Computed values

formula	space group	system	method	remark	result
Ba2Sb2O2Se3	C2/m	n-type conduction	HSE06 with spin–orbit coupling	-	highest power factor over relaxation time (300 K) 19 ×10¹⁰ W/(m K² s); highest power factor over relaxation time (600 K) 31 ×10¹⁰ W/(m K² s); highest power factor over relaxation time (900 K) 38 ×10¹⁰ W/(m K² s)
Al4BaSb2O12	I4/m	holes	HSE06 with spin–orbit coupling	-	highest power factor over relaxation time (300 K) 5.4 ×10¹⁰ W/(m K² s); highest power factor over relaxation time (600 K) 9.3 ×10¹⁰ W/(m K² s); highest power factor over relaxation time (900 K) 11 ×10¹⁰ W/(m K² s)
lisiguangite (PtCuBiS3)	-	n-type conduction	r²SCAN with spin–orbit coupling	The undoped crystal's own electrons and holes change the coefficient by 10 μV/K or more up to 10¹⁹ per cm³ at 600 K and up to 10²⁰ at 900 K, and the second set's often at heavier doping and lower temperature too. Those values hang on the gap, and on giving electrons and holes the same relaxation time. r2SCAN usually makes a gap too narrow	highest power factor over relaxation time (with a coefficient of at least 100 microvolt per K, 300 K) 4.6 ×10¹⁰ W/(m K² s)
ZnNaAs	P4/nmm	holes	r²SCAN with spin–orbit coupling	The undoped crystal's own electrons and holes change the coefficient by 10 μV/K or more up to 10¹⁸ per cm³ at 900 K, and the second set's often at heavier doping and lower temperature too. Those values hang on the gap, and on giving electrons and holes the same relaxation time. r2SCAN usually makes a gap too narrow	highest power factor over relaxation time (with a coefficient of at least 100 microvolt per K, 300 K) 18 ×10¹⁰ W/(m K² s)
TaO2	Pbca	electrons	r²SCAN with spin–orbit coupling	The undoped crystal's own electrons and holes change the coefficient by 10 μV/K or more up to 10²⁰ per cm³ at 300 K, up to 10²⁰ at 600 K and up to 10²⁰ at 900 K, and the second set's often at heavier doping and lower temperature too. Those values hang on the overlap, and on giving electrons and holes the same relaxation time. r2SCAN can close a real gap	highest power factor over relaxation time (300 K) 2.9 ×10¹⁰ W/(m K² s); highest power factor over relaxation time (600 K) 8.5 ×10¹⁰ W/(m K² s); highest power factor over relaxation time (900 K) 15 ×10¹⁰ W/(m K² s)
WNb2Ba4O12	R3m	holes	HSE06 with spin–orbit coupling	The holes are so heavy that they may hop rather than move in bands, which the calculation assumes	highest power factor over relaxation time (300 K) 21 ×10¹⁰ W/(m K² s); highest power factor over relaxation time (600 K) 27 ×10¹⁰ W/(m K² s); highest power factor over relaxation time (900 K) 29 ×10¹⁰ W/(m K² s)
As2Se2S	C2/m	n-type conduction	r²SCAN with spin–orbit coupling	The undoped crystal's own electrons and holes change the coefficient by 10 μV/K or more up to 10¹⁸ per cm³ at 900 K, and the second set's often at heavier doping and lower temperature too. Those values hang on the gap, and on giving electrons and holes the same relaxation time. r2SCAN usually makes a gap too narrow. HSE06 gives these bands a gap of 1.08 eV	highest power factor over relaxation time (300 K) 8.5 ×10¹⁰ W/(m K² s); highest power factor over relaxation time (600 K) 23 ×10¹⁰ W/(m K² s); highest power factor over relaxation time (900 K) 42 ×10¹⁰ W/(m K² s)
AlGaZnSe4	I-4	holes	r²SCAN with spin–orbit coupling	-	highest power factor over relaxation time (with a coefficient of at least 100 microvolt per K, 300 K) 13 ×10¹⁰ W/(m K² s)
rhombohedral Sb2Se3	R-3m	electrons	r²SCAN with spin–orbit coupling	The undoped crystal's own electrons and holes change the coefficient by 10 μV/K or more up to 10¹⁸ per cm³ at 300 K, up to 10¹⁹ at 600 K and up to 10¹⁹ at 900 K, and the second set's often at heavier doping and lower temperature too. Those values, of which some even have their sign reversed, hang on the gap, and on giving electrons and holes the same relaxation time. r2SCAN usually makes a gap too narrow. HSE06 gives these bands a gap of 0.19 eV	highest power factor over relaxation time (300 K) 2.8 ×10¹⁰ W/(m K² s)
Aurivillius-phase Ta2Bi2CaO9	Cmc21	n-type conduction	HSE06 with spin–orbit coupling	-	highest power factor over relaxation time (with a coefficient of at least 100 microvolt per K, 600 K) 13 ×10¹⁰ W/(m K² s)
HgCd2Te3	Cc	electrons	r²SCAN with spin–orbit coupling	The undoped crystal's own electrons and holes change the coefficient by 10 μV/K or more up to 10¹⁸ per cm³ at 900 K, and the second set's often at heavier doping and lower temperature too. Those values hang on the gap, and on giving electrons and holes the same relaxation time. r2SCAN usually makes a gap too narrow. HSE06 gives these bands a gap of 0.72 eV	highest power factor over relaxation time (300 K) 0.78 ×10¹⁰ W/(m K² s); highest power factor over relaxation time (600 K) 2.2 ×10¹⁰ W/(m K² s); highest power factor over relaxation time (900 K) 4.2 ×10¹⁰ W/(m K² s)
Ge3Te2Se	P-3m1	holes	HSE06 with spin–orbit coupling	-	highest power factor over relaxation time (900 K) 190 ×10¹⁰ W/(m K² s)
AlGeS	R-3m	holes	HSE06 with spin–orbit coupling	-	highest power factor over relaxation time (with a coefficient of at least 100 microvolt per K, 300 K) 4.2 ×10¹⁰ W/(m K² s); highest power factor over relaxation time (with a coefficient of at least 100 microvolt per K, 600 K) 11 ×10¹⁰ W/(m K² s)
SnAgLaTe3	P21/m	n-type conduction	HSE06 with spin–orbit coupling	-	highest power factor over relaxation time (300 K) 9.2 ×10¹⁰ W/(m K² s); highest power factor over relaxation time (600 K) 21 ×10¹⁰ W/(m K² s); highest power factor over relaxation time (900 K) 29 ×10¹⁰ W/(m K² s)
wurtz-stannite GaCd2AgSe4	-	n-type conduction	HSE06 with spin–orbit coupling	-	highest power factor over relaxation time (300 K) 1.4 ×10¹⁰ W/(m K² s); highest power factor over relaxation time (600 K) 3.7 ×10¹⁰ W/(m K² s); highest power factor over relaxation time (900 K) 6.7 ×10¹⁰ W/(m K² s)
InMgCuTe3	Cm	n-type conduction	r²SCAN with spin–orbit coupling	The undoped crystal's own electrons and holes change the coefficient by 10 μV/K or more up to 10¹⁸ per cm³ at 900 K, and the second set's often at heavier doping and lower temperature too. Those values hang on the gap, and on giving electrons and holes the same relaxation time. r2SCAN usually makes a gap too narrow. HSE06 gives these bands a gap of 1.24 eV	highest power factor over relaxation time (with a coefficient of at least 100 microvolt per K, 300 K) 4.6 ×10¹⁰ W/(m K² s)
TaLaO4	Cmc21	n-type conduction	r²SCAN with spin–orbit coupling	-	highest power factor over relaxation time (with a coefficient of at least 100 microvolt per K, 300 K) 12 ×10¹⁰ W/(m K² s)
In4Te3	Pnnm	electrons	HSE06 with spin–orbit coupling	-	highest power factor over relaxation time (with a coefficient of at least 100 microvolt per K, 300 K) 1.9 ×10¹⁰ W/(m K² s)
LaAlH6	R-3m	electrons	r²SCAN with spin–orbit coupling	-	highest power factor over relaxation time (300 K) 20 ×10¹⁰ W/(m K² s); highest power factor over relaxation time (600 K) 69 ×10¹⁰ W/(m K² s); highest power factor over relaxation time (900 K) 110 ×10¹⁰ W/(m K² s)
double perovskite PtMgLa2O6	-	holes	HSE06 with spin–orbit coupling	-	highest power factor over relaxation time (300 K) 5.2 ×10¹⁰ W/(m K² s); highest power factor over relaxation time (600 K) 9.2 ×10¹⁰ W/(m K² s); highest power factor over relaxation time (900 K) 10 ×10¹⁰ W/(m K² s)
CaTi5O11	Pnma	electrons	DFT-HSE06	-	highest power factor over relaxation time (300 K) 8.7 ×10¹⁰ W/(m K² s); highest power factor over relaxation time (600 K) 18 ×10¹⁰ W/(m K² s); highest power factor over relaxation time (900 K) 22 ×10¹⁰ W/(m K² s)